* Sc2HfB4N (R-3m, rhombohedral), spin-orbit: if heavy: the Boltzmann equation for a metal (r2SCAN, scaled by Ziman's formula, with PBEsol's spin-orbit correction) ρph(77 K) from Ziman's formula (r2SCAN, with any SOC correction) 0.54 uOhm cm
* CuCo5O8 (R-3m): r2SCAN+U hole effective mass mh* in the (001) plane 3.5 m_0, hole effective mass along the c axis 1.6 m_0
* CrPt6Ga (P4/mmm, tetragonal), cadmium incorporated on the gallium sublattice, 1 in 4: PET-OMat-S (machine-learned potential) ΔE_sub 0.9 eV
* Mg3Fe3(PO4)4 (P1, triclinic): HSE06 hybrid DFT calculated minimum direct energy gap 3.95 eV
* Ag2CrO2 (P-3m1): Boltzmann equation in r2SCAN+U wave-like tunneling fraction of the lattice thermal conductivity at 300 K from the Boltzmann transport equation with r2SCAN+U 0.72 %, average phonon linewidth-to-frequency ratio at 300 K from the Boltzmann transport equation with r2SCAN+U 2.35 %
* Ga6P2AsSb3 (P3m1, trigonal), on the lattice of Al6P2AsSb3: r2SCAN meta-GGA single-crystal elastic constant C44 32.43 GPa, ν_VRH 0.228, vL (polycrystal) 4.724 km/s, speed of sound (shear waves, polycrystal) 2.803 km/s, θD from the mean sound velocity 315.2 K
* Hf3SiO8 (I-42m, tetragonal): r2SCAN meta-GGA Δa/a0 in percent at a ΔV/V0 of 1% 0.28, percent change in lattice parameter c per 1% change in volume 0.44
* Cu2InGaTe2Se2 (P1, triclinic): DFT (PBEsol) shear modulus (VRH average) 24.46 GPa, polycrystalline Young's modulus (Hill) 64.51 GPa, ν_VRH 0.319, vL (polycrystal) 3.934 km/s, speed of sound (shear waves, polycrystal) 2.029 km/s, θD from the mean sound velocity 230.3 K
* Y3Sn4 (Cmcm): r2SCAN meta-GGA G 38.9 GPa, modulus of elasticity in tension 97.6 GPa, transverse contraction ratio 0.25, density ρ 6.41 g cm⁻³, bulk modulus −V(∂P/∂V) 65.9 GPa, universal anisotropy index A^U 0.24
* TiV2O6 (C2/m, monoclinic): r2SCAN+U maximum atomic magnetic moment μ_max 0.75 μB, volume magnetization μ0M 0.00 T, E(lowest non-FM order) − E(FM) -8 meV per magnetic atom
* SrPtCuGa5 (Imm2, orthorhombic): r2SCAN meta-GGA (remark: metallic, and in good metals electrons carry most of the heat) bulk-to-shear modulus ratio 1.96, longitudinal speed of sound 4.14 km/s, S-wave velocity VS 2.28 km/s, average elastic wave velocity vm 2.54 km/s, Debye temperature TD 287 K, glass limit of κ_lat 0.70 W/(m K)
* C15H10O6Zn (P2/c, monoclinic): r2SCAN+rVV10 ⟨q_Bader⟩(Zn) 1.43 e, ⟨q_Bader⟩(H) 0.20 e, ⟨q_Bader⟩(C) 0.27 e, ⟨q_Bader⟩(O) -1.25 e